DFT results

compound & symmetry & theory & result \\
\hline
NiCo$_3$Si$_8$ & #221 & anisotropic Eliashberg theory in r2SCAN & anisotropic Eliashberg T$_c$ (r2SCAN, with any spin-orbit correction) 0.0 K \\
CrRbGe$_2$Cl$_8$ & #147 & r2SCAN+U+rVV10 & net spin moment 0.25 μB per atom \\
La2MnRh3Sb4 & P-4m2 & r2SCAN & net spin moment 0.40 μB per atom \\
NaI·2H$_2$O & #2 & r2SCAN+rVV10 & B/G 2.83; longitudinal sound velocity v$_L$ 3.10 km/s; sound velocity v$_T$ (shear mode) 1.52 km/s; mean sound speed 1.71 km/s; Debye temperature 207 K; κ$_{ph}$,min 0.57 W/mK \\
TmCsS$_2$ & #194 & r2SCAN+rVV10 & electron effective mass 0.47 m_0 \\
ZnCdS$_2$ & #115 & r2SCAN & average QTAIM charge of Cd 0.93 e; average QTAIM charge of Zn 0.97 e; average QTAIM charge of S -0.95 e \\
K$_3$S$_3$O$_{11}$H & #14 & r2SCAN & K 3p electron count per atom (filled states) 6.0; VBM-referenced center of mass of the occupied K 3p partial DOS -10.77 eV; H 1s electron count per atom (filled states) 0.4; VBM-referenced center of mass of the occupied H 1s partial DOS -8.46 eV; S 3p electron count per atom (filled states) 1.3; VBM-referenced center of mass of the occupied S 3p partial DOS -6.11 eV \\
C$_6$H$_9$N$_3$O$_2$ & #4 & r2SCAN+rVV10 & formation enthalpy -0.33 eV/atom \\